Computed values

r2SCAN+U gives Rb₃PbMn₂F₉ (rubidium lead manganese fluoride) (space group P3̄m1) a spacing between the uppermost valence band and the next one of like spin of 0.21 eV.